DFT results

| Compound | Symmetry | Method | Result |
|---|---|---|---|
| tetragonal Ga$_{10}$RhLa$_{2}$ | I4/mmm, no. 139 | r2SCAN meta-GGA | unscreened plasma energy of free electrons 3.61 eV; least unscreened plasma energy over polarisations 2.67 eV; lowest plasmon 13.90 eV; plasmonic quality −ε1/ε2 at 633 nm 0.12; sunlight absorbed by an opaque piece 37 %; daylight through a 10 nm film 16 % |
| orthorhombic Ga$_{9}$Cu$_{2}$Ba$_{3}$ | Immm, no. 71 | r2SCAN meta-GGA | unscreened plasma energy of free electrons 3.37 eV; least unscreened plasma energy over polarisations 2.99 eV; lowest plasmon 11.56 eV; plasmonic quality −ε1/ε2 at 633 nm 0.11; sunlight absorbed by an opaque piece 39 %; daylight through a 10 nm film 18 % |
| monoclinic AuSc$_{4}$AsSe$_{2}$ | P2/m, no. 10 | r2SCAN meta-GGA | unscreened plasma energy of free electrons 2.84 eV; least unscreened plasma energy over polarisations 2.72 eV; lowest plasmon 16.28 eV; sunlight absorbed by an opaque piece 55 %; daylight through a 10 nm film 44 %; width of hyperbolic range 0.00 eV |
| monoclinic In$_{2}$Tl$_{3}$Br$_{6}$ | C2/m, no. 12 | r2SCAN+rVV10 | unscreened plasma energy of free electrons 1.87 eV; least unscreened plasma energy over polarisations 0.09 eV; lowest plasmon 0.96 eV; interband onset 2.91 eV; width of clear window above plasmon 1.95 eV; sunlight absorbed by an opaque piece 79 % |
| hexagonal NiZrSb | P-6m2, no. 187 | r2SCAN meta-GGA | unscreened plasma energy of free electrons 3.92 eV; least unscreened plasma energy over polarisations 3.70 eV; lowest plasmon 17.11 eV; sunlight absorbed by an opaque piece 51 %; daylight through a 10 nm film 25 %; width of hyperbolic range 0.00 eV |
| La3Ga4Al2 | C2/m | r2SCAN meta-GGA | unscreened plasma energy of free electrons 3.43 eV; least unscreened plasma energy over polarisations 2.87 eV; lowest plasmon 12.87 eV; sunlight absorbed by an opaque piece 51 %; daylight through a 10 nm film 29 %; width of hyperbolic range 0.00 eV |
| orthorhombic Al$_{9}$Zn$_{2}$La$_{3}$ | Immm, no. 71 | r2SCAN meta-GGA | unscreened plasma energy of free electrons 3.63 eV; least unscreened plasma energy over polarisations 3.43 eV; lowest plasmon 13.56 eV; plasmonic quality −ε1/ε2 at 633 nm 0.13; sunlight absorbed by an opaque piece 35 %; daylight through a 10 nm film 16 % |
| Mn5Si | P4/mmm | r2SCAN meta-GGA | unscreened plasma energy of free electrons 3.52 eV; least unscreened plasma energy over polarisations 2.75 eV; lowest plasmon 17.09 eV; sunlight absorbed by an opaque piece 46 %; daylight through a 10 nm film 24 %; width of hyperbolic range 0.00 eV |
| tetragonal Ir$_{3}$NiY$_{2}$P$_{4}$ | P-4m2, no. 115 | r2SCAN meta-GGA | unscreened plasma energy of free electrons 3.90 eV; least unscreened plasma energy over polarisations 2.77 eV; lowest plasmon 20.18 eV; sunlight absorbed by an opaque piece 48 %; daylight through a 10 nm film 38 %; width of hyperbolic range 0.00 eV |
| orthorhombic Ga$_{8}$Cu$_{2}$Co$_{3}$ | Cmmm, no. 65 | r2SCAN meta-GGA | unscreened plasma energy of free electrons 4.76 eV; least unscreened plasma energy over polarisations 4.41 eV; lowest plasmon 15.06 eV; sunlight absorbed by an opaque piece 41 %; daylight through a 10 nm film 26 %; width of hyperbolic range 0.00 eV |
| GaTa$_{2}$C MAX phase | P6$_{3}$/mmc, no. 194 | r2SCAN meta-GGA | unscreened plasma energy of free electrons 5.02 eV; least unscreened plasma energy over polarisations 2.97 eV; lowest plasmon 21.20 eV; sunlight absorbed by an opaque piece 46 %; daylight through a 10 nm film 28 %; width of hyperbolic range 0.00 eV |
| orthorhombic AlNiCa | Pbcm, no. 57 | r2SCAN meta-GGA | unscreened plasma energy of free electrons 3.47 eV; least unscreened plasma energy over polarisations 2.21 eV; lowest plasmon 12.64 eV; plasmonic quality −ε1/ε2 at 633 nm 0.30; sunlight absorbed by an opaque piece 41 %; daylight through a 10 nm film 30 % |
| orthorhombic SnZn$_{5}$Y$_{6}$ | Immm, no. 71 | r2SCAN meta-GGA | unscreened plasma energy of free electrons 2.95 eV; least unscreened plasma energy over polarisations 2.62 eV; lowest plasmon 12.89 eV; sunlight absorbed by an opaque piece 46 %; daylight through a 10 nm film 23 %; width of hyperbolic range 0.00 eV |
| Sr3RhC4 | C2/m | r2SCAN meta-GGA | unscreened plasma energy of free electrons 2.25 eV; least unscreened plasma energy over polarisations 1.95 eV; lowest plasmon 12.75 eV; sunlight absorbed by an opaque piece 70 %; daylight through a 10 nm film 51 %; width of hyperbolic range 0.00 eV |
| orthorhombic Au$_{2}$AgBa$_{2}$ | Immm, no. 71 | r2SCAN meta-GGA | unscreened plasma energy of free electrons 3.68 eV; least unscreened plasma energy over polarisations 3.32 eV; lowest plasmon 7.42 eV; plasmonic quality −ε1/ε2 at 633 nm 0.41; sunlight absorbed by an opaque piece 46 %; daylight through a 10 nm film 40 % |
| monoclinic Zn$_{4}$Cu$_{2}$Sc$_{3}$ | C2/m, no. 12 | r2SCAN meta-GGA | unscreened plasma energy of free electrons 4.21 eV; least unscreened plasma energy over polarisations 3.29 eV; lowest plasmon 13.55 eV; plasmonic quality −ε1/ε2 at 633 nm 0.67; sunlight absorbed by an opaque piece 37 %; daylight through a 10 nm film 40 % |
| I | Immm | r2SCAN+rVV10 | unscreened plasma energy of free electrons 6.60 eV; least unscreened plasma energy over polarisations 0.52 eV; lowest plasmon 5.18 eV; interband onset 0.39 eV; plasmonic quality −ε1/ε2 at 633 nm 12; sunlight absorbed by an opaque piece 41 % |
| orthorhombic Al$_{3}$Zn$_{3}$Zr$_{2}$ | Pmmm, no. 47 | r2SCAN meta-GGA | unscreened plasma energy of free electrons 5.13 eV; least unscreened plasma energy over polarisations 4.75 eV; lowest plasmon 15.72 eV; sunlight absorbed by an opaque piece 48 %; daylight through a 10 nm film 22 %; width of hyperbolic range 0.00 eV |
| orthorhombic In$_{3}$Pt$_{2}$Ba$_{3}$ | Cmcm, no. 63 | r2SCAN meta-GGA | unscreened plasma energy of free electrons 2.82 eV; least unscreened plasma energy over polarisations 1.89 eV; lowest plasmon 9.74 eV; plasmonic quality −ε1/ε2 at 633 nm 0.35; sunlight absorbed by an opaque piece 46 %; daylight through a 10 nm film 40 % |
| rhombohedral CuPd$_{2}$Sc$_{4}$ | R-3m, no. 166 | r2SCAN meta-GGA | unscreened plasma energy of free electrons 3.48 eV; lowest plasmon 11.76 eV; plasmonic quality −ε1/ε2 at 633 nm 0.44; sunlight absorbed by an opaque piece 42 %; daylight through a 10 nm film 48 %; width of hyperbolic range 0.00 eV |
| La3Au9In2 | Immm | r2SCAN meta-GGA | unscreened plasma energy of free electrons 3.62 eV; least unscreened plasma energy over polarisations 3.36 eV; lowest plasmon 11.35 eV; plasmonic quality −ε1/ε2 at 633 nm 0.61; sunlight absorbed by an opaque piece 36 %; daylight through a 10 nm film 32 % |
| Yb2FeAl3 | R-3m | r2SCAN meta-GGA | unscreened plasma energy of free electrons 3.16 eV; lowest plasmon 14.67 eV; plasmonic quality −ε1/ε2 at 633 nm 0.24; sunlight absorbed by an opaque piece 39 %; daylight through a 10 nm film 25 %; width of hyperbolic range 0.00 eV |
| tetragonal Ga$_{5}$Sc$_{4}$La | P4/mmm, no. 123 | r2SCAN meta-GGA | unscreened plasma energy of free electrons 3.30 eV; least unscreened plasma energy over polarisations 1.86 eV; lowest plasmon 13.75 eV; plasmonic quality −ε1/ε2 at 633 nm 0.05; sunlight absorbed by an opaque piece 40 %; daylight through a 10 nm film 19 % |
| hexagonal GaTi$_{6}$Ge | P-6m2, no. 187 | r2SCAN meta-GGA | unscreened plasma energy of free electrons 2.43 eV; least unscreened plasma energy over polarisations 2.17 eV; lowest plasmon 16.60 eV; sunlight absorbed by an opaque piece 42 %; daylight through a 10 nm film 21 %; width of hyperbolic range 0.00 eV |